First-principles data

Within r2SCAN+rVV10 with HSE06 band edges, the α-V2C (110)/tetragonal Ca2ZnN2 (001) interface (remark: this method failed a lab check: a barrier's change between two metals on one substrate) is found to have an electron barrier height of 0.83 eV and a hole barrier height of 0.77 eV.
the TiSi/GaAs (100) contact was studied in r2SCAN with HSE06 band edges (remark: this method failed a lab check: a barrier's change between two contacts on one III–V crystal; this method failed a lab check: a barrier's change between two nitrides or other such compounds on Si or Ge), where its electron barrier height equals 0.615 eV and its hole barrier height equals 0.610 eV.
the tetragonal Mn3Ga (112)/orthorhombic YAlO3 (110) interface was studied in r2SCAN+rVV10 with HSE06 band edges (remark: this method failed a lab check: a barrier's change between two metals on one substrate), where its electron barrier height equals 2.68 eV and its hole barrier height equals 4.68 eV.
Within r2SCAN+rVV10 with HSE06 band edges, Na (110) on top of LaOBr (001) (matlockite type) is found to have an electron barrier height of 0.39 eV.
Within r2SCAN+rVV10 with HSE06 band edges, Pb (001) on top of Y2SiO5 (001) (X2 oxyorthosilicate type) is found to have an electron barrier height of 3.39 eV.
Within r2SCAN+rVV10 with HSE06 band edges, the WC-type ZrTe (10-10)/orthorhombic Sr2Ta2O7 (010) interface (remark: this method failed a lab check: a barrier's change between two metals on one substrate) is found to have an electron barrier height of 1.43 eV and a hole barrier height of 2.93 eV.
the L10 NbIr (101)/rhombohedral RbSmS2 (10-14) interface was studied in r2SCAN+rVV10 with HSE06 band edges (remark: this method failed a lab check: a barrier's change between two metals on one substrate; 4f levels left out), where its electron barrier height equals 0.25 eV and its hole barrier height equals 2.84 eV.
the hexagonal V2AlC (0001)/c-BN (110) interface was studied in r2SCAN+rVV10 with HSE06 band edges (remark: this method failed a lab check: a barrier's change between two metals on one substrate), where its electron barrier height equals 3.17 eV and its hole barrier height equals 2.62 eV.
Si→Sb substitution at the PtSi(110)/Si(111) junction interface (1.3×10¹⁴ atoms/cm²) was studied in DFT-r2SCAN (remark: an idealized interface; this method failed its lab check), where its electron Schottky barrier height equals 0.31 eV and its SBH for holes equals 0.46 eV.
Within DFT-HSE06, interfacial B_Si in the C49-TiSi2(021)/Si(110) contact (1.19×10¹⁴ atoms/cm²) (remark: an idealized interface; the same calculation in r2SCAN failed its lab check) is found to have an electron Schottky barrier height of 0.91 eV and a SBH for holes of 0.24 eV.
Rh on InAs(110) was studied in r2SCAN with HSE06 band edges (remark: this method failed a lab check: a barrier's change between two contacts on one III–V crystal; this method failed a lab check: a barrier's change between two nitrides or other such compounds on Si or Ge), where its electron barrier height equals -0.51 eV and its hole barrier height equals 0.76 eV.
Within r2SCAN with HSE06 band edges, the TaPt2/AlGaN2 (0001) contact (remark: this method failed its lab check) is found to have an electron barrier height of 1.34 eV and a hole barrier height of 2.84 eV.
Pt (111) on top of Li2SiO3 (100) (lithium metasilicate type) was studied in r2SCAN+rVV10 with HSE06 band edges, where its electron barrier height equals 4.50 eV.
the NbAu2/Ge (100) contact was studied in r2SCAN with HSE06 band edges (remark: this method failed its lab check), where its electron barrier height equals 0.64 eV and its hole barrier height equals 0.01 eV.
Within r2SCAN+rVV10 with HSE06 band edges, the WC-type MoP (0001)/monoclinic AlWO4 (20-1) interface (remark: this method failed a lab check: a barrier's change between two metals on one substrate) is found to have an electron barrier height of 0.326 eV and a hole barrier height of 2.00 eV.
the C15 ZrW2 (111)/TiO2 (101) [P42/mnm] interface was studied in r2SCAN+rVV10 with HSE06 band edges (remark: this method failed a lab check: a barrier's change between two metals on one substrate), where its electron barrier height equals 0.41 eV and its hole barrier height equals 2.96 eV.
the YGa2/3C-SiC (110) contact was studied in r2SCAN with HSE06 band edges (remark: this method failed its lab check), where its electron barrier height equals 0.74 eV and its hole barrier height equals 1.48 eV.
the YZn12/α-Ga2O3 (0001) contact was studied in r2SCAN with HSE06 band edges (remark: this method failed its lab check), where its electron barrier height equals 0.56 eV and its hole barrier height equals 4.06 eV.
the rock-salt PaN (100)/cubic BP (110) interface was studied in r2SCAN+rVV10 with HSE06 band edges (remark: this method failed a lab check: a barrier's change between two metals on one substrate), where its electron barrier height equals 1.26 eV and its hole barrier height equals 0.69 eV.
When In on Ge is measured, the Schottky barrier for electrons is 0.64 eV (300 K, n-type). the In/Ge (111) contact was studied in r2SCAN with HSE06 band edges, where its electron barrier height equals 0.72 eV and its hole barrier height equals -0.06 eV.
the orthorhombic CrB (010)/cubic SiGe (110) interface was studied in r2SCAN+rVV10 with HSE06 band edges (remark: this method failed a lab check: a barrier's change between two metals on one substrate), where its electron barrier height equals 0.675 eV and its hole barrier height equals 0.333 eV.
the cubic YMg (100)/tetragonal InGaP2 (100) [zincblende (110)] interface was studied in r2SCAN+rVV10 with HSE06 band edges (remark: this method failed a lab check: a barrier's change between two metals on one substrate), where its electron barrier height equals 0.879 eV and its hole barrier height equals 0.901 eV.
Within r2SCAN+rVV10 with HSE06 band edges, SnS monolayer supported on TaC (100) (remark: the sheet didn't stay whole; this method failed a lab check: a barrier's change between two contacts, against spectra) is found to have an electron barrier height of 0.52 eV and a hole barrier height of 1.618 eV.
In experiments on Pt on ZnO, the Schottky barrier for electrons is 0.75 eV (300 K, n-type). the Pt/ZnO (10-10) contact was studied in r2SCAN with HSE06 band edges (remark: this method failed its lab check), where its electron barrier height equals 0.70 eV and its hole barrier height equals 1.80 eV.